BeSiSr (P63/mmc) by r2SCAN+rVV10 → unit-cell volume 128.8 Å³, number of atoms in the cell 6, volume per atom 21.46 Å³
Br6Cs2MoRb (Fm-3m) by r2SCAN+U+rVV10 → unit-cell volume 1528 Å³, number of formula units Z 4
Si2Zr (P6222) by rev-vdW-DF2 → unit-cell volume 149.8 Å³, number of formula units Z 3
KTl2RuBr6 (R-3) by r2SCAN+rVV10 → unit-cell volume (hexagonal axes) 956.4 Å³, number of atoms in the cell 30
BaBrCl (P4/nmm) by GGA-PBE → unit-cell volume (Z = 2) 198.5 Å³
Fe4Br7F3 (P1) by r2SCAN+U+rVV10 → unit-cell volume 332.5 Å³, number of atoms in the cell 14
BaBi2O4Cl (Cmmm) by r2SCAN+rVV10 → unit-cell volume (Z = 2) 298.7 Å³, volume per atom 18.67 Å³
baddeleyite-type O2Ti by r²SCAN → unit-cell volume (Z = 4) 116.4 Å³